At the r2SCAN level, Heusler MnCo2Si in Fm-3m shows a magnetic moment of 5.00 μB/formula unit. According to optPBE-vdW, monoclinic LaIrCo$_2$ in C2/m, #12 (remark: another spin order may be lower) has a total magnetic moment of 1.85 μB per formula unit. According to r2SCAN+U, monoclinic Cs$_2$Fe(SO$_4$)F$_2$ in P2$_1$/m, #11 (remark: the magnetic order is undecided) has a total magnetic moment per formula unit of 4.0 μB. According to r2SCAN+rVV10, orthorhombic Sr$_3$CuAu$_2$ in Cmcm, #63 has a magnetic moment of 0.00 μB per formula unit.